Simulation summary

According to DFT (r2SCAN), CsHo2Te3 (cesium holmium telluride) in P-6m2, No. 187 has a unit cell volume (6 atoms) of 213.8 Å³.
At the MACE-MPA-0 (machine-learned potential) level, Rb2Sr8Si3S5 in Fmm2, No. 42 shows a unit cell volume (Z = 4) of 2206 Å³.